Simulation summary

Crystal	Space group	System	Method	Result
RaMnI4	I41/amd	-	r²SCAN+U+rVV10	cell volume per atom 49.5 A^3/atom
CuK2CsS2	Pnnm, No. 58	-	r²SCAN+rVV10	energy above hull (E_hull) 4 meV per atom; crystal binding energy relative to isolated atoms 3.24 eV atom⁻¹; D_calc 3.10 g/cm3
AlPd5Ge	P4/mmm, No. 123	-	r2SCAN	Ge quadrupolar coupling constant CQ (absolute value) 5.20 MHz; max. NQR freq. (Ge) 0.867 MHz
AlPtTe4	C2/m, No. 12	-	r²SCAN+rVV10	shear modulus 19.8 GPa; E-modulus 52.4 GPa; Poisson ratio (ν) 0.33; D_calc 7.75 g/cm3; bulk modulus (K) 45.5 GPa; universal anisotropy index A^U 4.5
AgTi2	I4/mmm, No. 139	at 600 K	r2SCAN	upper cut-off frequency enclosing 50% of the integrated spectral thermal conductivity κ(ω) 81 1/cm; upper cut-off frequency enclosing 90% of the integrated spectral thermal conductivity κ(ω) 217 1/cm
CrCaBa2N4	Pmmn, No. 59	-	r2SCAN	Ca quadrupolar coupling constant CQ (absolute value) 4.03 MHz; max. NQR freq. (Ca) 0.864 MHz; EFG Vzz (Cr) -3.34 ×10²¹ V/m²; ηQ(Cr) 0.18; Cr quadrupolar coupling constant CQ (absolute value) 12.1 MHz; max. NQR freq. (Cr) 6.09 MHz
alpha-boron suboxide	-	-	r²SCAN shifted to the HSE06 gap	threshold energy for direct absorption of 1 per micrometer 4.83 eV; computed energy difference ΔE (absorption onset minus band gap) 2.03 eV; threshold energy for direct absorption of 10 per micrometer 5.39 eV; 589 nm absorption coefficient due to k-conserving transitions 0.00 per μm; limiting efficiency of a 0.5-micrometre-thick solar cell based on the direct absorption spectrum 0.1 %
CuPN2	I-42d, No. 122	rhenium incorporated on the phosphorus sublattice (ReP), 1 in 10	MACE-MPA-0 (machine-learned potential)	energy of substitution 2.44 eV